Computed values

Cu3RhHf2 [P4mm] by HSE06 => unit cell volume 92.73 Å³, number of formula units Z 1
Sn2PbTeSe2 [I4/mmm] by r2SCAN => unit cell volume 361.0 Å³, number of atoms in the cell 12, volume per atom 30.08 Å³
CuCoVTiCa [R-3m] by r2SCAN => unit cell volume (hexagonal axes, Z = 12) 1131 Å³
ZnHgCdTe3 [P1] by PBEsol => unit cell volume 383.8 Å³, number of atoms in the cell 12
Zr4NiCu [Cmmm] by PBEsol => unit cell volume (12 atoms) 219.6 Å³
AlGaY2S6 [R3m] by HSE06+D3 => unit cell volume (hexagonal axes) 666.3 Å³, number of atoms in the cell 30
AgCu4As3O12 [C2/c] by r2SCAN => unit cell volume 971.2 Å³, number of atoms in the cell 80
CdMgTe2 [P-4m2] by PBE => unit cell volume 141.3 Å³, number of atoms in the cell 4
Mg2Sc [P6_3/mmc] by r2SCAN => unit cell volume (Z = 2) 142.2 Å³
Bi2CuZr6 [P-62m] by r²SCAN+rVV10 => unit cell volume (Z = 1) 200.2 Å³
AuCu2RuLa4 [Pmm2] by r²SCAN+SOC => unit cell volume 203.7 Å³, number of atoms in the cell 8
AlMn2GeTe6 [R3] by r2SCAN => unit cell volume (hexagonal axes) 870.9 Å³, number of formula units Z 3
MnMgO2 [R-3m] by rigid-ion Morse (force field) (remark: not the ground state) => unit cell volume (hexagonal axes, 12 atoms) 122.5 Å³
Ca3CsI6 [P-1] by r²SCAN+rVV10 => unit cell volume 856.8 Å³, number of formula units Z 2
Ga2SeS2 [Cm] by r²SCAN+D4 => unit cell volume (Z = 4) 489.6 Å³
MnPd3PtZn3 [Pmmm] by PET-OMat-S (machine-learned potential) => unit cell volume (8 atoms) 117.1 Å³, volume per atom 14.64 Å³